First-principles data

the radium cerium manganese oxide Ra4CeMn3O12 (space group R-3m) was studied in r2SCAN+U, where its Mn–O nearest-neighbor distance equals 1.89 Å, its Ce–O nearest-neighbor distance equals 2.23 Å and its Ra–O nearest-neighbor distance equals 2.91 Å.

Sr2CaPd6PtB2 (space group R-3m) was studied in r2SCAN, where its Pd–B nearest-neighbor distance equals 2.14 Å, its Pd–Pt nearest-neighbor distance equals 2.89 Å, its Ca–Pd nearest-neighbor distance equals 3.13 Å and its Sr–Pt nearest-neighbor distance equals 3.25 Å.

the rubidium lithium gadolinium chloride Rb2LiGdCl6 (space group Fm-3m) was studied in r2SCAN+rVV10, where its Li–Cl nearest-neighbor distance equals 2.51 Å, its Gd–Cl nearest-neighbor distance equals 2.64 Å and its Rb–Cl nearest-neighbor distance equals 3.64 Å.

Within r2SCAN, Li2Sc2IrPdSn2 (space group P-4m2) is found to have a Li–Sc nearest-neighbor distance of 2.78 Å, a Sc–Ir nearest-neighbor distance of 2.78 Å, a Li–Sn nearest-neighbor distance of 2.80 Å and a Pd–Sn nearest-neighbor distance of 2.81 Å.

the lanthanum platinum bromide La7PtBr12 (space group R-3) was studied in r2SCAN+rVV10, where its La–Pt nearest-neighbor distance equals 2.88 Å and its La–Br nearest-neighbor distance equals 3.03 Å.

Within r2SCAN, the Rh-Ir-Zn compound Rh6IrZn (space group C2/m) is found to have a Rh–Zn nearest-neighbor distance of 2.65 Å, a Rh–Ir nearest-neighbor distance of 2.67 Å and a nearest-neighbour spacing d(Rh–Rh) of 2.67 Å.

the barium yttrium telluride BaY2Te4 (space group Pnma) was studied in r2SCAN+rVV10, where its Y–Te nearest-neighbor distance equals 3.04 Å and its Ba–Te nearest-neighbor distance equals 3.53 Å.

Within r2SCAN+rVV10, the barium tin antimonide BaSn3Sb4 (space group Pnma) is found to have a Sn–Sb nearest-neighbor distance of 2.81 Å, a nearest-neighbour spacing d(Sb–Sb) of 2.93 Å and a Ba–Sb nearest-neighbor distance of 3.49 Å.

La2Pd5 (space group Cccm) was studied in r2SCAN, where its nearest-neighbour spacing d(Pd–Pd) equals 2.79 Å and its La–Pd nearest-neighbor distance equals 2.97 Å.

the cesium sodium beryllium hydride Cs3NaBe2H8 (space group P-3m1) was studied in r2SCAN, where its Be–H nearest-neighbor distance equals 1.45 Å, its Na–H nearest-neighbor distance equals 2.39 Å and its Cs–H nearest-neighbor distance equals 2.98 Å.

Within r2SCAN, Ti3AlC2 (space group P63/mmc) is found to have a Ti–C nearest-neighbor distance of 2.07 Å and a Ti–Al nearest-neighbor distance of 2.90 Å.

Within r2SCAN, the titanium chromium silicide Ti4Cr4Si7 (space group I4/mmm) is found to have a nearest-neighbour spacing d(Si–Si) of 2.38 Å, a Cr–Si nearest-neighbor distance of 2.39 Å and a Ti–Si nearest-neighbor distance of 2.57 Å.

ordered Sr0.5Ca0.5Cu5 (space group Pmmm) was studied in r2SCAN, where its nearest-neighbour spacing d(Cu–Cu) equals 2.46 Å, its Ca–Cu nearest-neighbor distance equals 2.90 Å and its Sr–Cu nearest-neighbor distance equals 2.99 Å.

Within r2SCAN, the calcium gallium fluoride CaGaF6 (space group Fm-3m) is found to have a Ga–F nearest-neighbor distance of 1.88 Å and a Ca–F nearest-neighbor distance of 2.24 Å.

the barium strontium lanthanum telluride Ba2Sr3LaTe6 (space group C2/m) was studied in r2SCAN+rVV10, where its La–Te nearest-neighbor distance equals 3.30 Å, its Sr–Te nearest-neighbor distance equals 3.30 Å and its Ba–Te nearest-neighbor distance equals 3.43 Å.

RhPtGa4 (space group I41/amd) was studied in r2SCAN, where its Rh–Ga nearest-neighbor distance equals 2.52 Å and its Pt–Ga nearest-neighbor distance equals 2.58 Å.

Within r2SCAN, the palladium gold antimonide Pd12Au3Sb (space group P4/mmm) is found to have a Pd–Au nearest-neighbor distance of 2.79 Å, a nearest-neighbour spacing d(Pd–Pd) of 2.79 Å and a Pd–Sb nearest-neighbor distance of 2.79 Å.

Within r2SCAN+U, the silver mercury vanadium oxide Ag3HgVO4 (space group P1) is found to have a V–O nearest-neighbor distance of 1.72 Å, an Ag–O nearest-neighbor distance of 2.29 Å and a Hg–O nearest-neighbor distance of 2.40 Å.

Sr2CePaN4 (space group P2/m) was studied in r2SCAN, where its Pa–N nearest-neighbor distance equals 2.29 Å, its Ce–N nearest-neighbor distance equals 2.50 Å and its Sr–N nearest-neighbor distance equals 2.68 Å.

the La-Sn-Bi compound La5Sn2Bi2 (space group Cmce) was studied in r2SCAN+rVV10, where its nearest-neighbour spacing d(Sn–Sn) equals 3.14 Å, its La–Sn nearest-neighbor distance equals 3.29 Å and its La–Bi nearest-neighbor distance equals 3.35 Å.

C3H7NNiO7 (space group P212121) was studied in r2SCAN+U+rVV10, where its H–O nearest-neighbor distance equals 1.01 Å, its N–H nearest-neighbor distance equals 1.03 Å, its H–C nearest-neighbor distance equals 1.10 Å, its C–O nearest-neighbor distance equals 1.25 Å and its Ni–O nearest-neighbor distance equals 2.04 Å.

Mg2ZrAg (space group P4/mmm) was studied in r2SCAN, where its Mg–Ag nearest-neighbor distance equals 2.88 Å and its nearest-neighbour spacing d(Zr–Zr) equals 3.10 Å.

the manganese chromium oxide MnCr3O8 (space group Cmc21) was studied in r2SCAN+U, where its Cr–O nearest-neighbor distance equals 1.81 Å and its Mn–O nearest-neighbor distance equals 1.86 Å.

YPt2Zn4 (space group P42/mnm) was studied in r2SCAN, where its Pt–Zn nearest-neighbor distance equals 2.55 Å and its Y–Pt nearest-neighbor distance equals 2.99 Å.

Within r2SCAN, the thallium silver calcium fluoride TlAg2CaF8 (space group P2/m) is found to have an Ag–F nearest-neighbor distance of 2.20 Å, a Tl–F nearest-neighbor distance of 2.20 Å and a Ca–F nearest-neighbor distance of 2.33 Å.

Within r2SCAN, the copper cobalt palladium selenide Cu2Co3PdSe8 (space group R3m) is found to have a Co–Se nearest-neighbor distance of 2.36 Å, a Cu–Se nearest-neighbor distance of 2.38 Å and a Pd–Se nearest-neighbor distance of 2.43 Å.

Within r2SCAN, La2Cu2As3O (space group P21/m) is found to have a La–O nearest-neighbor distance of 2.37 Å, a Cu–As nearest-neighbor distance of 2.42 Å, a nearest-neighbour spacing d(As–As) of 2.57 Å and a La–As nearest-neighbor distance of 3.09 Å.

Y3Pd3Ga8 (space group Immm) was studied in r2SCAN, where its nearest-neighbour spacing d(Ga–Ga) equals 2.53 Å, its Pd–Ga nearest-neighbor distance equals 2.55 Å, its Y–Ga nearest-neighbor distance equals 3.07 Å and its Y–Pd nearest-neighbor distance equals 3.07 Å.

Within r2SCAN, the strontium palladium tin silicide SrPdSnSi2 (space group I4mm) is found to have a Pd–Si nearest-neighbor distance of 2.45 Å, a Pd–Sn nearest-neighbor distance of 2.69 Å and a Sr–Sn nearest-neighbor distance of 3.37 Å.

Within r2SCAN+rVV10, C4H7GaO8 (space group Ibam) is found to have a H–O nearest-neighbor distance of 0.97 Å, a H–C nearest-neighbor distance of 1.10 Å, a C–O nearest-neighbor distance of 1.24 Å and a Ga–O nearest-neighbor distance of 1.91 Å.

YSc5 (space group P-62m) was studied in r2SCAN, where its nearest-neighbour spacing d(Sc–Sc) equals 3.29 Å and its Y–Sc nearest-neighbor distance equals 3.35 Å.

Within r2SCAN, the rubidium copper fluoride Rb3CuF6 (space group I4/m) is found to have a Cu–F nearest-neighbor distance of 1.89 Å and a Rb–F nearest-neighbor distance of 2.65 Å.